Simulation summary

crystal, space group, functional, result
rock-salt CaO, Fm-3m, r2SCAN meta-GGA, mean coefficient of linear thermal expansion at 1000 K 13.4 10⁻⁶/K; mean coefficient of linear thermal expansion at 1300 K 13.5 10⁻⁶/K
PrBa2SbO6, R-3, r2SCAN meta-GGA, mean coefficient of linear thermal expansion at 100 K 5.2 10⁻⁶/K; mean coefficient of linear thermal expansion at 200 K 7.2 10⁻⁶/K; mean coefficient of linear thermal expansion at 300 K 8.3 10⁻⁶/K; mean coefficient of linear thermal expansion at 400 K 8.8 10⁻⁶/K; mean coefficient of linear thermal expansion at 500 K 9.1 10⁻⁶/K; mean coefficient of linear thermal expansion at 700 K 9.5 10⁻⁶/K